First-principles data

compound	symmetry	case	method	static ω$_{min}$ in the supercell (SCPH, r2SCAN-corrected ML potential, T = 300 K) [cm^-1]	static-limit frequency of the lowest-lying mode that doubles the unit cell, from SCPH at room temperature with a machine-learned potential corrected to the r2SCAN level [cm^-1]	static-limit frequency of the softest q = 0 optical phonon at room temperature from SCPH with a machine-learned force field corrected to r²SCAN [cm^-1]	static frequency of the lowest zone-center optical phonon, if polar, at room temperature (SCPH, r2SCAN-corrected potential) [cm^-1]	anharmonicity measure σ at room temperature from SCPH with an r2SCAN-corrected potential	V(300 K) from SCPH with an ML potential corrected to r²SCAN [Å^3/atom]
CaPaF$_{6}$	P321, no. 150	temperature: 300	self-consistent phonons (a learned potential corrected by r²SCAN, on DFT's structure as the potential relaxed it when warm)	-34	-22	-34	-34	0.296	12.99